First-principles data

At the SOGGA level, Y2InS [R-3m, #166] (in the unit cell of Sc2InS) (remark: doubtful) shows a Fermi-surface average of v_F of 4.208 10⁵ m/s.